DFT results

| formula | symmetry | functional | calculated band gap [eV] |
|---|---|---|---|
| TlZnSbF6 | P3 | DFT-HSE06 | 5.33 |